Computed values

Crystal  Symmetry  Functional  Position of the Cr³⁺ ⁴T_2 absorption band [eV]  Position of the Cr³⁺ ⁴T_1(⁴F) absorption band [eV]
trigonal Cs3Sc(AsO4)2  P-3m1  NEVPT2  1.56  2.46
orthorhombic AlAsO4  Pnma  NEVPT2  2.01  3.17